DFT results

- Sr₂CaPd₃Si₆ [#12]: DFT (PBEsol) conventional cell volume (Z = 2) 473.5 Å³
- Cr₅Si₃ [#140]: DFT-LDA cell volume (32 atoms) 356.8 Å³
- La₄Mg₃W₃O₁₈ [#5]: hybrid DFT (HSE06) unit cell volume (Z = 4) 1459 Å³
- Cs₃NaO₈ [#12]: DFT (PBEsol) cell volume V 474.5 Å³, number of formula units Z 2, volume per atom 19.77 Å³
- Mg₂GaBiO₆ [#146]: DFT (PBEsol) unit cell volume (hexagonal axes, Z = 3) 330.4 Å³
- Cs₂Pb₂I₃ClBr₂ [#69]: DFT (PBEsol) unit cell volume 1743 Å³, number of atoms in the cell 40
- Hf₂SiTe₂ [#166]: DFT (r2SCAN) unit cell volume (hexagonal axes, Z = 3) 389.8 Å³
- Ge₂CO₂ [#119]: PBE+D3(BJ) unit-cell volume (Z = 2) 121.6 Å³
- VCo₃ [#194]: r²SCAN0 unit-cell volume (Z = 6) 307.0 Å³, volume per atom 12.79 Å³
- ordered Sn₀.₂Si₀.₈C [#156]: PET-MAD-S 1.6 (machine-learned potential) cell volume V (10 atoms) 114.8 Å³, volume per atom 11.48 Å³
- Na₂MnSnI₆ [#146]: hybrid DFT (HSE06) unit-cell volume (hexagonal axes) 1134 Å³, number of formula units Z 3
- MoWSi₂C₄ [#156]: MS-PBEl volume of the conventional unit cell 92.33 Å³, number of formula units Z 1
- Bi₂O₂Se [#139]: hybrid DFT (HSE06) cell volume V (10 atoms) 183.9 Å³, volume per atom 18.39 Å³
- NaGaGeO₄ [#82]: DFT (PBEsol) unit cell volume (14 atoms) 200.3 Å³, volume per atom 14.31 Å³
- Ni₅Be₃GeSi [#160]: DFT (r2SCAN) conventional cell volume (hexagonal axes) 296.7 Å³, number of atoms in the cell 30, volume per atom 9.890 Å³
- Ag₂SnSiTe₄ [#40]: DFT (PBEsol) unit cell volume (32 atoms) 1030 Å³
- BaNiBiO₆ [#149]: r²SCAN+rVV10 unit cell volume (Z = 1) 136.3 Å³
- TeS2 [C2]: rev-vdW-DF2 cell volume V 153.9 Å³, number of formula units Z 2
- Li₆S₂Se [#139]: DFT (PBEsol) unit-cell volume (18 atoms) 291.3 Å³
- Rb₂Np₃HfO₁₂ [#166]: DFT (r2SCAN) unit-cell volume (hexagonal axes) 973.6 Å³, number of atoms in the cell 54
- W₂IrCo [#123]: DFT-LDA unit cell volume (4 atoms) 54.12 Å³
- Ga₂TiSe₄ [#156]: hybrid DFT (HSE06) cell volume V (Z = 1) 186.6 Å³
- Zr4CN3 [Pmmm]: PET-OMat-S (machine-learned potential) unit cell volume (8 atoms) 98.98 Å³
- Li₁₂Zn₃Al₃Sn₂ [#160]: DFT (r2SCAN) volume of the unit cell (hexagonal axes) 951.0 Å³, number of atoms in the cell 60, volume per atom 15.85 Å³